| Compound | Symmetry | System | Theory | Remark | Result |
|---|---|---|---|---|---|
| BaSrAl | I4mm | - | DFT-r2SCAN | - | magnetic moment at the Ba site 0.05 μ_B; magnetic moment at the Al site -0.04 μ_B |
| Bi$_{2}$SbTe$_{3}$ | P$\bar{3}$m1 | - | r2SCAN+rVV10 | metallic, and in good metals electrons carry most of the heat | K/G 1.59; speed of longitudinal sound waves 2.81 km s⁻¹; shear-wave speed c$_{s}$ 1.64 km s⁻¹; mean sound velocity v$_{m}$ 1.82 km s⁻¹; Debye temperature T$_{D}$ 167 K; κ$_{L}$,min 0.32 W/m-K |
| VReFe4 | F-43m | +1% biaxial strain in the (001) plane | DFT (LDA) | - | theoretical bandgap energy 0.00 eV |
| BaPdCuGa2 | P4/nmm | - | DFT-r2SCAN | - | heat of formation -0.47 eV/atom |
| SbO(AsO4) | P212121 | Sb vacancy | DFT-HSE06 | - | (+3/+2) triple donor level above the valence band 0.81 eV; (+3/+2) triple donor level below the conduction band 3.16 eV |
| CaAl$_{2}$O$_{4}$ | P2$_{1}$/m | Al self-interstitial ($\mathrm{Al_{i}}$) | DFT-HSE06 | - | (0/-1) acceptor level above the valence band 6.53 eV; (0/-1) acceptor level below the conduction band 0.35 eV |
| melt-quenched amorphous Fe$_{74}$Zr$_{11}$B$_{15}$ | - | - | DFT-r2SCAN | a learned potential made the glass | density ρ 7.302 g cm⁻³; energy of formation 0.005 eV/atom |
| Au$_{2}$RhIn | I$\bar{4}$m2 | - | DFT-r2SCAN | - | theoretical band gap in the presence of spin-orbit coupling 0.00 eV |
| HgIn$_{4}$Te$_{3}$ (10$\bar{1}$) surface | P2/c | - | DFT-r2SCAN | - | ΔE$_{ads}$ of undissociated H$_{2}$O at the r²SCAN level -0.40 eV |
| Y$_{3}$Rh$_{8}$Pt | R$\bar{3}$m | - | DFT-r2SCAN | - | shear elastic modulus 65.6 GPa; Young modulus 176 GPa; Poisson's ratio ν 0.34; density ρ 10.3 g cm⁻³; bulk modulus 182 GPa; universal anisotropy factor A$_{U}$ 0.74 |
| C$_{12}$H$_{20}$N$_{2}$O$_{6}$ | P$\bar{1}$ | - | DFT-HSE06 | - | theoretical bandgap energy 6.15 eV |
| InBiO4 | P2/c | on the lattice of YBiO4 | DFT-r2SCAN | doubtful: the gap is so narrow that the bands may be crossed or inverted | theoretical bandgap energy 0.07 eV |
| Ba3Sr3Sb2N2 | P63/mmc | - | HSE06 + spin-orbit coupling | - | intrinsic σ/τ along the a axis at 600 K 1.6e-05 ×10¹⁸ per Ω m s; intrinsic σ/τ along the a axis at 900 K 0.0020 ×10¹⁸ per Ω m s; intrinsic σ/τ along c at 600 K 2.4e-05 ×10¹⁸ per Ω m s; intrinsic σ/τ along c at 900 K 0.0024 ×10¹⁸ per Ω m s |
| alpha-FeP$_{4}$ | - | Se dopant on a P site (SeP), Wyck. 4e, frac. coords [0.07, 0.72, 0.86] | r2SCAN with HSE06 band edges | further charges may be stable | (+1/0) donor level above the valence band 1.92 eV; (+1/0) donor level below the conduction band 0.12 eV |
| Al2B3N5 | Imm2 | - | DFT-PBEsol | - | lowest zone-center optical phonon frequency (negative if imaginary) 244.4 cm⁻¹; lattice thermal conductivity at 300 K, averaged over x, y and z 105.0 W/m-K; direction-averaged lattice contribution to the thermal conductivity at 300 K with every element isotopically pure 108.9 W/m-K |
| Sc$_{3}$BiSbTe | C2/c | - | PET-OMat-S (machine-learned potential) | - | atomic volume 26.2 Å3/atom |